[DFT-r2SCAN] tetragonal LaAgZnAl2 (space group I-4m2): resistivity times mean free path along worst axis = 15.3 ×10⁻¹⁶ Ω m²
[DFT-r2SCAN] tetragonal Sc4Rh3Al (space group P4/mmm): resistivity times mean free path along worst axis = 16.0 ×10⁻¹⁶ Ω m²
[DFT-r2SCAN] monoclinic Zr2ZnGe2 (space group C2/m): resistivity times mean free path along worst axis = 68.7 ×10⁻¹⁶ Ω m²
[DFT-r2SCAN] tetragonal Ca2Pd4AgGa3 (space group P-4m2): resistivity times mean free path along worst axis = 16.3 ×10⁻¹⁶ Ω m²
[DFT-r2SCAN] monoclinic La2Fe2Ge2C (space group C2/m): resistivity times mean free path along worst axis = 188 ×10⁻¹⁶ Ω m²
[DFT-r2SCAN] hexagonal Y3CoGa3Sn2 (space group P-62m): resistivity times mean free path along worst axis = 29.7 ×10⁻¹⁶ Ω m², spin polarisation of current = 42 %
[DFT-r2SCAN] tetragonal SrAg2Sn2 (space group I4/mmm): resistivity times mean free path along worst axis = 19.9 ×10⁻¹⁶ Ω m²
[DFT-r2SCAN] rhombohedral IrPt3Sb8 (space group R-3): resistivity times mean free path along worst axis = 29.9 ×10⁻¹⁶ Ω m²
[DFT-r2SCAN] RhAuAl2 (space group Cm): resistivity times mean free path along worst axis = 33.1 ×10⁻¹⁶ Ω m²
[DFT-r2SCAN] MgTiPd6 (space group P4/mmm): resistivity times mean free path along worst axis = 14.3 ×10⁻¹⁶ Ω m²
[DFT-r2SCAN] Ag4Au2Bi3 (space group C2/m): resistivity times mean free path along worst axis = 20.5 ×10⁻¹⁶ Ω m²
[DFT-r2SCAN] orthorhombic ordered HfGa0.5Al2.5 (space group Pbam): resistivity times mean free path along worst axis = 10.4 ×10⁻¹⁶ Ω m²
[DFT-r2SCAN] tetragonal ScTiPt2Cu2Al2 (space group P-4m2): resistivity times mean free path along worst axis = 16.9 ×10⁻¹⁶ Ω m²
[DFT-r2SCAN] hexagonal RhIrZn4Si2 (space group P-6m2): resistivity times mean free path along worst axis = 72.9 ×10⁻¹⁶ Ω m²
[r2SCAN+rVV10] monoclinic Y3RuBi (space group P21/m): resistivity times mean free path along worst axis = 47.9 ×10⁻¹⁶ Ω m², spin polarisation of current = -7 %
[DFT-r2SCAN] monoclinic Pd8AgAs2 (space group C2/m): resistivity times mean free path along worst axis = 18.2 ×10⁻¹⁶ Ω m²
[DFT-r2SCAN] monoclinic Cu2AgZn6 (space group C2/m): resistivity times mean free path along worst axis = 12.6 ×10⁻¹⁶ Ω m²
[DFT-r2SCAN] rhombohedral La2CCl (space group R-3m): resistivity times mean free path along worst axis = 75.7 ×10⁻¹⁶ Ω m²
[DFT-r2SCAN] Mg4NiGa3 (space group Pmm2): resistivity times mean free path along worst axis = 31.8 ×10⁻¹⁶ Ω m²
[DFT-r2SCAN] monoclinic Ba3MgSn (space group P21/c): resistivity times mean free path along worst axis = 113 ×10⁻¹⁶ Ω m²
[DFT-r2SCAN] tetragonal La2ZrIr4Ge3 (space group P-4m2): resistivity times mean free path along worst axis = 40.7 ×10⁻¹⁶ Ω m²
[DFT-r2SCAN] orthorhombic Ti3CoIr2GaAl2 (space group Amm2): resistivity times mean free path along worst axis = 49.4 ×10⁻¹⁶ Ω m²
[r2SCAN+rVV10] La6IrSb2 (space group P-62m): resistivity times mean free path along worst axis = 45.6 ×10⁻¹⁶ Ω m², spin polarisation of current = 5 %
[DFT-r2SCAN] triclinic Ru2Sn13 (space group P-1): resistivity times mean free path along worst axis = 36.3 ×10⁻¹⁶ Ω m²